According to DFT (r2SCAN), tetragonal NaYCr₂O₈ in I4̄m2 has a convex hull distance ΔE_hull of 0.0 meV per atom, a cohesive energy per atom of 5.31 eV per atom and a mass density of 3.61 g/cm3.